Calculated properties

crystal & space group & functional & result \\
\hline
Hg$_3$S$_2$Te & P3m1 & PBEsol & volume of the conventional unit cell (6 atoms) 170.2 Å³ \\
Cd$_2$Cs$_4$GeSiTe$_8$ & P$\bar{4}$2m & r2SCAN+rVV10 & volume of the conventional unit cell 602.1 Å³; number of formula units Z 1 \\
MgHg4S3Te2 & R3m & PET-MAD-S 1.6 (machine-learned potential) & volume of the conventional unit cell (hexagonal axes) 879.6 Å³; number of atoms in the cell 30 \\
ZnCo$_2$Si & P4/mmm & r²SCAN & volume of the conventional unit cell (Z = 1) 43.60 Å³ \\
lanthanum tantalate & Cmc2$_1$ & PBEsol & volume of the conventional unit cell (24 atoms) 323.7 Å³ \\
MnB$_{12}$H$_{12}$ & C2/m & r2SCAN+rVV10 & volume of the conventional unit cell (Z = 4) 854.0 Å³; volume per atom 8.540 Å³ \\
VBaNaF$_6$ & P312 & r²SCAN & volume of the conventional unit cell 146.7 Å³; number of atoms in the cell 9; volume per atom 16.30 Å³ \\
niobium iron antimonide half-Heusler & - & LDA & volume of the conventional unit cell 199.9 Å³; number of atoms in the cell 12 \\
OsTlO$_3$ & P$\bar{3}$1c & r²SCAN & volume of the conventional unit cell 345.4 Å³; number of atoms in the cell 20; volume per atom 17.27 Å³ \\
AlAuTe$_2$ & I4/mcm & PET-MAD-S 1.6 (machine-learned potential) & volume of the conventional unit cell (16 atoms) 413.3 Å³ \\
half-Heusler PbPtZr & - & PBEsol & volume of the conventional unit cell (Z = 4) 265.0 Å³ \\
Pt$_2$GeSi & Pmma & PBE & volume of the conventional unit cell 125.0 Å³; number of formula units Z 2 \\
Hg3Sb2Se3 & R3m & r2SCAN+D4 & volume of the conventional unit cell (hexagonal axes, Z = 3) 717.8 Å³; volume per atom 29.91 Å³ \\
CoMn$_3$V$_2$Si$_2$ & R3m & PET-OMat-S (machine-learned potential) & volume of the conventional unit cell (hexagonal axes, 24 atoms) 269.7 Å³ \\
Ba3SrPd2 & C2/m & r2SCAN+rVV10 & volume of the conventional unit cell 1033 Å³; number of formula units Z 4 \\
O1-nickel dioxide & P$\bar{3}$m1 & LDA & volume of the conventional unit cell (Z = 1) 27.80 Å³ \\
SnNi3 & Pmmn & LDA & volume of the conventional unit cell (8 atoms) 97.28 Å³ \\
CaNaCs$_2$Br$_5$ & Cmc2$_1$ & r2SCAN+rVV10 & volume of the conventional unit cell 1300 Å³; number of atoms in the cell 36; volume per atom 36.11 Å³ \\
NiCoSi$_2$ & Pmc2$_1$ & SevenNet-0 (machine-learned potential) & volume of the conventional unit cell (8 atoms) 95.63 Å³ \\
titanium monoxide & Pm$\bar{3}$m & r2SCAN+U & volume of the conventional unit cell (Z = 3) 68.22 Å³; volume per atom 11.37 Å³ \\
Pt3ZnB & R-3m & r²SCAN & volume of the conventional unit cell (hexagonal axes) 427.5 Å³; number of atoms in the cell 30 \\
InIr$_2$Ta$_2$Sb & P$\bar{4}$m2 & r2SCAN+rVV10 & volume of the conventional unit cell (6 atoms) 117.8 Å³ \\
ordered CaTe$_{0.2}$Se$_{0.8}$ & Immm & r²SCAN & volume of the conventional unit cell (20 atoms) 548.0 Å³; volume per atom 27.40 Å³ \\
HgGeCl6 & R-3 & PET-MAD-S 1.6+D3(BJ) (machine-learned potential) & volume of the conventional unit cell (hexagonal axes) 550.1 Å³; number of atoms in the cell 24 \\
Hf2ZrV2Se10 & C2/m & r2SCAN+D3(BJ) & volume of the conventional unit cell (30 atoms) 699.1 Å³ \\
SnLa$_4$SeS$_2$ & I$\bar{4}$m2 & r²SCAN & volume of the conventional unit cell 464.1 Å³; number of formula units Z 2 \\
Ag$_4$AuPdLa$_2$ & P1 & PBEsol & volume of the conventional unit cell 164.9 Å³; number of formula units Z 1 \\
CdSnSeTe & P4mm & PBEsol & volume of the conventional unit cell (Z = 1) 107.8 Å³ \\
Sn$_4$Au$_3$CuCa$_2$ & P$\bar{4}$m2 & r²SCAN & volume of the conventional unit cell 234.8 Å³; number of formula units Z 1; volume per atom 23.48 Å³ \\
B19 TiPd & Pmma & r²SCAN & volume of the conventional unit cell (Z = 2) 61.92 Å³; volume per atom 15.48 Å³ \\
BaAu2Sn2 & P21/m & TM & volume of the conventional unit cell 255.1 Å³; number of atoms in the cell 10; volume per atom 25.51 Å³ \\
AuPd & P-6m2 & HSE12 & volume of the conventional unit cell (2 atoms) 32.56 Å³; volume per atom 16.28 Å³ \\